[r2SCAN meta-GGA] tetragonal Am2O7Ra3 (I4/mmm): nearest neighbours (Am–O) = 2.19 Å, nearest neighbours (Ra–O) = 2.69 Å
[r2SCAN+U] triclinic MnO7P2Zn (P-1): nearest neighbours (P–O) = 1.52 Å, nearest neighbours (Zn–O) = 2.05 Å, nearest neighbours (Mn–O) = 2.10 Å
[r2SCAN+rVV10] rhombohedral Mn3PtTe8 (R-3m): nearest neighbours (Pt–Te) = 2.69 Å, nearest neighbours (Mn–Te) = 2.71 Å
[r2SCAN meta-GGA] Rb2BeO2 (C2/m): nearest neighbours (Be–O) = 1.50 Å, nearest neighbours (Rb–O) = 2.72 Å
[r2SCAN meta-GGA] tetragonal F7Fr3Ge (P4/mbm): nearest neighbours (Ge–F) = 1.80 Å, nearest neighbours (Fr–F) = 3.09 Å
[r2SCAN meta-GGA] triclinic Au3MgPd2 (P-1): nearest neighbours (Mg–Pd) = 2.74 Å, nearest neighbours (Mg–Au) = 2.78 Å, nearest neighbours (Pd–Au) = 2.80 Å
[r2SCAN+rVV10] tetragonal In2SSe2 (I41md): nearest neighbours (In–S) = 2.41 Å, nearest neighbours (In–Se) = 2.60 Å
[r2SCAN meta-GGA] tetragonal Ca2La2Ru (P4/mmm): nearest neighbours (La–Ru) = 2.73 Å, nearest neighbours (Ca–Ru) = 3.00 Å, nearest neighbours (Ca–Ca) = 3.86 Å
[r2SCAN meta-GGA] orthorhombic Bi2O8RuY (Cmmm): nearest neighbours (Ru–O) = 1.96 Å, nearest neighbours (Bi–O) = 2.17 Å, nearest neighbours (Y–O) = 2.22 Å
[r2SCAN+U+rVV10] monoclinic Cl4CuPt (C2/c): nearest neighbours (Cu–Cl) = 2.26 Å, nearest neighbours (Pt–Cl) = 2.29 Å
[r2SCAN+U] MgFeAlO4 (P4122): nearest neighbours (Fe–O) = 1.89 Å, nearest neighbours (Al–O) = 1.90 Å, nearest neighbours (Mg–O) = 2.04 Å
[r2SCAN meta-GGA] rhombohedral Ag3S8Ti3 (R-3m): nearest neighbours (Ti–S) = 2.42 Å, nearest neighbours (Ag–S) = 2.47 Å
[r2SCAN meta-GGA] CeHoZn2As2O2 (P4mm): nearest neighbours (Ho–O) = 2.24 Å, nearest neighbours (Ce–O) = 2.34 Å, nearest neighbours (Zn–As) = 2.54 Å
[r2SCAN meta-GGA] orthorhombic CoGdH3 (Cmcm): nearest neighbours (Co–H) = 1.60 Å, nearest neighbours (Gd–H) = 2.28 Å
[r2SCAN+rVV10] NaBiIn2Cl6 (P21/c): nearest neighbours (Bi–Cl) = 2.71 Å, nearest neighbours (Na–Cl) = 2.74 Å, nearest neighbours (In–Cl) = 3.07 Å
[r2SCAN+rVV10] Cd2TeS (P-4m2): nearest neighbours (Cd–S) = 2.57 Å, nearest neighbours (Cd–Te) = 2.79 Å
[r2SCAN meta-GGA] tetragonal In2Pt9Sc (P4/mmm): nearest neighbours (Pt–Pt) = 2.80 Å, nearest neighbours (Sc–Pt) = 2.80 Å, nearest neighbours (Pt–In) = 2.83 Å
[r2SCAN+rVV10] rhombohedral BiI6K2Tl (R3): nearest neighbours (Bi–I) = 3.09 Å, nearest neighbours (Tl–I) = 3.35 Å, nearest neighbours (K–I) = 3.47 Å
[r2SCAN meta-GGA] orthorhombic AgAl (Pmmn): nearest neighbours (Ag–Al) = 2.75 Å
[r2SCAN+rVV10] CuUSn2S5 (Cmc21): nearest neighbours (Cu–S) = 2.28 Å, nearest neighbours (Sn–S) = 2.60 Å, nearest neighbours (U–S) = 2.61 Å
[r2SCAN meta-GGA] tetragonal InPt3Sn4Sr2 (P-4m2): nearest neighbours (Pt–Sn) = 2.63 Å, nearest neighbours (In–Sn) = 2.83 Å, nearest neighbours (Sr–Sn) = 3.48 Å
[r2SCAN meta-GGA] tetragonal Au2SiSrZn (I-4m2): nearest neighbours (Au–Si) = 2.54 Å, nearest neighbours (Au–Zn) = 2.54 Å, nearest neighbours (Sr–Zn) = 3.44 Å
[r2SCAN meta-GGA] orthorhombic Ag3Ba4In (Pmm2): nearest neighbours (Ag–Ag) = 2.99 Å, nearest neighbours (Ag–In) = 3.00 Å, nearest neighbours (Ba–Ag) = 3.41 Å, nearest neighbours (Ba–In) = 3.53 Å
[r2SCAN+rVV10] Ga2SbTe4 (P4/nnc): nearest neighbours (Ga–Te) = 2.63 Å, nearest neighbours (Sb–Sb) = 3.06 Å